First-principles data

With r²SCAN, we obtain for monoclinic Y₂AlSi (space group P2₁/m) a unit-cell volume (Z = 2) of 188.0 Å³. With r2SCAN+rVV10, we obtain for orthorhombic Cs₂NaLiMn₂Te₄ (space group C222) (remark: not the ground state) a unit-cell volume of 667.5 Å³, a number of formula units Z of 2 and a volume per atom of 33.37 Å³. With r²SCAN, we obtain for BaCo2B2 (space group I4/mmm) a unit-cell volume of 149.2 Å³ and a number of formula units Z of 2. With GGA-PBEsol, we obtain for rhombohedral RbBe₂BO₃F₂ (space group R32) a unit-cell volume (hexagonal axes, Z = 3) of 339.4 Å³ and a volume per atom of 12.57 Å³. With SevenNet-0 (machine-learned potential), we obtain for Cs3AuO (space group Pm-3m) a unit-cell volume of 199.3 Å³ and a number of formula units Z of 1. With r2SCANh, we obtain for tetragonal La₂LuO₄Cl (space group P4/mmm) a unit-cell volume of 143.0 Å³ and a number of formula units Z of 1. With GGA-PBEsol, we obtain for Cd3F2Cl4 (space group I4/mmm) a unit-cell volume of 482.7 Å³ and a number of formula units Z of 2. Calculations on monoclinic Ta₃NbAs₄ (space group C2) with LDA yield a unit-cell volume of 268.8 Å³, a number of atoms in the cell of 16 and a volume per atom of 16.80 Å³. With GGA-PBEsol, we obtain for Zr4Co4Bi3Sb (space group P-43m) a unit-cell volume of 228.1 Å³, a number of atoms in the cell of 12 and a volume per atom of 19.01 Å³. With r²SCAN, we obtain for Hf2VAu (space group I4/mmm) a unit-cell volume of 302.2 Å³ and a number of formula units Z of 4. With GGA-PBE, we obtain for tetragonal LiAlSi (space group P4/nmm) a unit-cell volume (Z = 2) of 106.8 Å³. Calculations on trigonal Cs₃NaMoWO₈ (space group P3m1) with HSE yield a unit-cell volume of 296.4 Å³ and a number of atoms in the cell of 14. With HISS, we obtain for orthorhombic TiW₂NbC₄ (space group Pmm2) a unit-cell volume of 81.64 Å³ and a number of formula units Z of 1. With GGA-PBE, we obtain for trigonal Au₃AgIn (space group P3m1) a unit-cell volume (5 atoms) of 105.7 Å³. Calculations on tetragonal WMoPt₂ (space group I4/mmm) with LDA yield a unit-cell volume of 117.4 Å³ and a number of atoms in the cell of 8. With MACE-MPA-0 (machine-learned potential), we obtain for YZrO2 (space group P4/mmm) a unit-cell volume (Z = 1) of 54.10 Å³. With r²SCAN, we obtain for HfZrPd4Ga2 (space group P-6m2) a unit-cell volume of 135.4 Å³, a number of atoms in the cell of 8 and a volume per atom of 16.93 Å³. With r²SCAN, we obtain for rhombohedral Na₃SbF₆ (space group R3) a unit-cell volume (hexagonal axes, 30 atoms) of 414.7 Å³ and a volume per atom of 13.82 Å³. With MACE-MPA-0 (machine-learned potential), we obtain for tetragonal DyNb₂Al₄ (space group I4/mmm) a unit-cell volume of 260.7 Å³ and a number of atoms in the cell of 14. Calculations on cubic Ga₄As₃P (space group P-43m) with GGA-PBE yield a unit-cell volume (8 atoms) of 183.7 Å³. With r²SCAN, we obtain for rhombohedral HgZn₄SSe₄ (space group R3m) a unit-cell volume (hexagonal axes) of 699.0 Å³ and a number of atoms in the cell of 30. With GGA-PBEsol, we obtain for Lu3NiAl3Ge2 (space group P-62m) a unit-cell volume (Z = 1) of 160.1 Å³ and a volume per atom of 17.79 Å³. Calculations on Rb2NiZn3F10 (space group P-1) with PBE+U yield a unit-cell volume of 249.9 Å³ and a number of atoms in the cell of 16. Calculations on rhombohedral Cs₄₅Ti₃O₂₈ (space group R3) with r2SCAN+U yield a unit-cell volume (hexagonal axes) of 7713 Å³ and a number of formula units Z of 3.